Simulation summary

Compound; Symmetry; Method; Result
YMoN₃; P2₁/m; r²SCAN; cell volume V (Z = 2) 155.2 Å³
NiB; Pnma; optPBE-vdW; unit cell volume (Z = 4) 65.88 Å³
Cs2GeBr3Cl2I; Cm; r²SCAN; unit cell volume (18 atoms) 644.3 Å³
NaSbBr₄; P2/c; r2SCAN+rVV10; "unit-cell volume 389.4 Å³; number of formula units Z 2; volume per atom 32.45 Å³"
Na₂S; P4₂/mnm; PET-OMat-S+D3(BJ) (machine-learned potential); "unit cell volume 159.5 Å³; number of atoms in the cell 6"
HS; F-43m; r2SCAN+rVV10; "unit cell volume 84.15 Å³; number of atoms in the cell 8"
Be₂PdO₄; Cmmm; r2SCAN+D3(BJ); volume of the conventional unit cell (Z = 2) 116.9 Å³
ZnInAsTe; R3m; r2SCANh; "unit cell volume (hexagonal axes, 12 atoms) 341.2 Å³; volume per atom 28.43 Å³"
ScBN2; R32; LDA; "unit-cell volume (hexagonal axes) 392.1 Å³; number of atoms in the cell 36; volume per atom 10.89 Å³"
Mn₂BiSb; P6̄m2; r²SCAN; cell volume (Z = 4) 367.5 Å³
Nb₂GaAl₃; R3̄m; r²SCAN; "volume of the unit cell (hexagonal axes) 280.7 Å³; number of formula units Z 3"
ScTi₄C₄N; I4/m; r²SCAN; "conventional cell volume (Z = 2) 208.0 Å³; volume per atom 10.40 Å³"
Nb₁₀V; C2/m; HSE; "cell volume V (Z = 2) 384.3 Å³; volume per atom 17.47 Å³"
TiNbMo₃; R3m; MACE-MPA-0 (machine-learned potential); "volume of the unit cell (hexagonal axes) 244.6 Å³; number of atoms in the cell 15; volume per atom 16.30 Å³"
SnF₄; I4/mmm; HSE; "cell volume V 140.2 Å³; number of atoms in the cell 10"
Ti₃AlN₄; C2/m; MACE-MPA-0 (machine-learned potential); unit cell volume (16 atoms) 150.0 Å³